Computed values

According to B1WC, CuAlSTe in P1, No. 1 has a computed E_g of 0.86 eV.